CuNi (space group P-6m2) by SevenNet-0 (machine-learned potential) → unit cell volume (Z = 1) 22.43 Å³
Zn<sub>3</sub>HgSSe<sub>3</sub> (space group Cm) by PBEsol → unit cell volume 368.5 Å³, number of formula units Z 2
Y<sub>4</sub>Ge<sub>5</sub>Si<sub>2</sub> (space group P2/m) by r2SCAN → unit cell volume (11 atoms) 229.4 Å³
HoAgTe2 (space group P-421m) by r2SCAN → unit cell volume 235.6 Å³, number of formula units Z 2
La2CuO4 (space group Cmce) by r2SCAN → unit cell volume 381.6 Å³, number of formula units Z 4, volume per atom 13.63 Å³
Co<sub>2</sub>ZrAs<sub>2</sub> (space group I4/mmm) by HSE06 → unit cell volume (Z = 2) 143.8 Å³, volume per atom 14.38 Å³
zircon-type LuPO<sub>4</sub> by PET-OMAD-S (machine-learned potential) → unit cell volume (Z = 4) 281.0 Å³, volume per atom 11.71 Å³
V<sub>3</sub>Ti<sub>2</sub>C<sub>4</sub> (space group C2/m) by r2SCAN → unit cell volume 184.7 Å³, number of formula units Z 2
GaEu<sub>3</sub>O (space group Imma) by r2SCAN → unit cell volume (20 atoms) 484.2 Å³
TaSnLaO<sub>6</sub> (space group P4/mmm) by r2SCAN+rVV10 → unit cell volume 254.0 Å³, number of atoms in the cell 18
ordered Hf<sub>0.5</sub>Ti<sub>0.5</sub>Zr<sub>4</sub>In (space group C2/m) by HISS → unit cell volume (24 atoms) 538.7 Å³, volume per atom 22.45 Å³
TaNbC2 (space group P4/mmm) by r2SCAN → unit cell volume 44.79 Å³, number of formula units Z 1, volume per atom 11.20 Å³
InTi<sub>5</sub> (space group Cmmm) by r2SCAN → unit cell volume (Z = 2) 214.5 Å³
Hf3TiS4 (space group Fmm2) by r2SCAN → unit cell volume 529.9 Å³, number of formula units Z 4
Li<sub>2</sub>GeSe<sub>3</sub> (space group Imm2) by SG4 → unit cell volume (Z = 2) 277.6 Å³
tetragonal Hf4MoWSi4 (space group P4/m) by r2SCAN+SOC → unit cell volume 165.3 Å³, number of formula units Z 1, volume per atom 16.53 Å³